Formula & Space group & Case & Method & Remark & Result \\
\hline
FeNb4Te4 & Pbam & - & r²SCAN+rVV10 & - & ΔH_f -0.46 eV per atom \\
SrAl2O4 & P63 & Pm on Sr's site, site 2b at 1/3 2/3 0.48, in the growth that favours it most & r²SCAN with HSE06 band edges & further charges may be stable & ΔH_f (E_F = E_VBM + E_g/2) -0.90 eV \\
Si1 Ti3 & Pnma & - & DFT (r2SCAN) & - & largest site-resolved magnetic moment 0.48 μB; net magnetization 0.00 T; magnitude of the spin polarization at the Fermi level 0.00 %; lowest energy among non-FM spin configurations, referenced to FM -7 meV per magnetic atom \\
Ga4 Hf1 Sb4 Sc1 Zr2 & Imm2 & - & PET-OMAD-S (machine-learned potential) & - & isotropic aggregate V_S 1.972 km s⁻¹; Debye temperature from elastic constants 238.8 K \\
N7 P3 Sr3 & P2/c & holes & HSE06 + spin-orbit coupling & - & Seebeck coefficient S at T = 600 K and doping concentration 1e+18 cm⁻³ 720 uV/K; Seebeck coefficient S at T = 600 K and doping concentration 1e+19 cm⁻³ 521 uV/K; Seebeck coefficient S at T = 600 K and doping concentration 1e+20 cm⁻³ 324 uV/K; Seebeck coefficient S at T = 600 K and doping concentration 1e+21 cm⁻³ 131 uV/K \\
O2 Sc1 Te1 Y1 & P2₁/m & - & DFT (r2SCAN) & - & electron Fröhlich coupling constant 1.71; stabilisation energy of the electron polaron 76 meV; polaron effective mass m*_p (electron) 1.0 mₑ; dimensionless Fröhlich hole–phonon coupling constant 1.72; hole-polaron binding energy E_b 78 meV; hole-polaron mass m_pol 0.93 mₑ \\
Au1 In1 Se2 & P4₂/m & - & r²SCAN+rVV10 shifted to the HSE06 gap & - & n(0) 2.47; ion-clamped dielectric constant 6.10; n(589 nm) 2.64; optical anisotropy Δn in the long-wavelength limit 0.013; birefringence at a wavelength of 589 nm 0.033; Abbe number 11 \\
CoPtAg2Al4 & P4mm & - & DFT (r2SCAN) & - & ΔH_f -0.38 eV per atom \\
TiAl(101) on MoN(101̄0) & - & - & r²SCAN+rVV10 & this method failed its lab check & interfacial cleavage energy 3.37 J/m²; adhesion energy W_ad (capped at twice the metal's surface energy) 3.37 J/m²; θ_c 50 ° \\
Ni1 Pd1 Sc1 & C2/m & - & DFT (r2SCAN) & - & plasma energy 4.04 eV; rms Fermi velocity ⟨v_F²⟩^(1/2) 4.86 ×10⁵ m/s; figure of merit ρ_0λ 15.6 ×10⁻¹⁶ Ω m²; minimum plasma energy ħω_p 3.34 eV; plasma frequency along the direction where it is highest 4.83 eV; ρ_0λ along the best axis 11.1 ×10⁻¹⁶ Ω m² \\
Hf4 Nb1 Zn3 & P4/mmm & - & DFT (r2SCAN) & - & interband imaginary permittivity ε″ at 3 eV 16; interband imaginary permittivity ε″ at 5 eV 10 \\
B12 H20 N2 & Fm3̄ & - & r²SCAN+rVV10 & - & electron occupation of the 2p subshell per nitrogen atom 4.2; normalized first moment of the occupied N 2p projected density of states about the VBM -7.44 eV; electron occupation of the 1s subshell per hydrogen atom 0.7; normalized first moment of the occupied H 1s projected density of states about the VBM -3.52 eV; electron occupation of the 2p subshell per boron atom 2.4; normalized first moment of the occupied B 2p projected density of states about the VBM -1.97 eV \\
interface between Zr₀.₆Ta₀.₄O₂.₂ and GaAs & - & - & r²SCAN with hybrid band edges & a learned potential made the glass; this method failed its lab check & electron barrier height 1.316 eV; hole barrier height 2.94 eV \\
CdIn4P4Se & R3m & - & r²SCAN+rVV10 and r²SCAN & - & average ħω_LO 37 meV \\
Au2 In1 Sc1 & Fm3̄m & - & DFT (r2SCAN) & - & ħω_max 25 meV \\
Al4 Ca3 Co1 O10 & Pca2₁ & - & r²SCAN+U & - & Co magnetic moment 2.45 μB \\
Ca1 Cd1 I4 & C2/m & 2D sheet, 2-layer slab & HSE06+D3 & - & cleavage energy 0.13 J/m² \\
Ni1 Rh3 Ti8 & P4/mmm & - & DFT (r2SCAN) & - & λ at the reflectance dip 740 nm; reflectivity at the dip wavelength 58 % \\
Al1 Co2 Fe1 & Fm3̄m & isolated Ba impurity & DFT (r2SCAN) & it replaces Al & ΔH_sol at saturation 5.80 eV; change in volume on solute incorporation 19.3 Å³ per solute atom \\
Al3 Si1 & Pm3̄m & - & DFT (r2SCAN) & - & intrinsic resistivity at 300 K 4.8 micro-ohm cm \\
Hf2 Mo1 Si2 & P4/mbm & - & DFT-LDA & - & average DOS within approximately ±0.4 eV of the Fermi level 0.354 states/eV per atom \\
In5 La4 Ru2 & P2/m & - & DFT (r2SCAN) & - & electron occupation of the 5d subshell per lanthanum atom 2.2; centre of gravity of the occupied La 5d states with respect to the Fermi energy -2.02 eV; electron occupation of the 4f subshell per lanthanum atom 0.2; centre of gravity of the occupied La 4f states with respect to the Fermi energy -1.33 eV; electron occupation of the 4d subshell per ruthenium atom 7.4; centre of gravity of the occupied Ru 4d states with respect to the Fermi energy -1.76 eV \\
Ir2 Mg2 Pd1 Y3 Zn1 & Amm2 & - & DFT (r2SCAN) & - & ΔH_f -0.73 eV per atom \\
AsOF3 & P1 & - & DFT (r2SCAN) & - & powder d_eff 1.29 pm/V; maximum second-order NLO coefficient d for co-polarized fundamental and SH waves 3.06 pm/V; Miller δ 0.566 pm/V \\
Sc4 Se3 Si1 & I4/mmm & ε_[100] = +2%, uniaxial & r²SCAN-L & - & average volume per atom 20.7 Å^3/atom \\
Cr1 F5 & C2/c & - & r²SCAN+U+rVV10 & - & electron occupation of the 3d subshell per chromium atom 3.6; normalized first moment of the occupied Cr 3d projected density of states about the VBM -4.39 eV; electron occupation of the 2p subshell per fluorine atom 5.4; normalized first moment of the occupied F 2p projected density of states about the VBM -3.06 eV \\
Sc2IrPtGa4 & Amm2 & 193Ir Mössbauer spectrum & DFT (r2SCAN) & - & isomer shift (IS) at the Ir site relative to Ir metal 0.42 mm/s \\
low quartz (SiO₂) & - & Cu in an interstitial position & hybrid DFT (HSE06) & - & (2+/1+) CTL above the VBM 1.38 eV; (2+/1+) CTL below the CBM 6.41 eV \\
Al3 Sc4 Ti1 & P4/mmm & - & r²SCAN + spin-orbit coupling & - & orbital moment μ_L of Ti for spins parallel to the c axis -0.016 μB \\
amorphous SnO2 & - & interstitial F, mean over sites & DFT (r2SCAN) & the same calculation in HSE06 failed its lab check; a learned potential made the glass & (0/1-) CTL above the VBM 0.37 eV \\
tetragonal Mo₅Ge₃(100)/tetragonal RbAlF₄(001) stack & - & - & r²SCAN+rVV10 & this method failed a lab check: work of separation & work of separation (WoS) 0.284 J/m² \\
Cr2 Ni1 & Fd3̄m & - & DFT (PBEsol) & - & average DOS within approximately ±0.2 eV of the Fermi level 0.991 states/eV per atom \\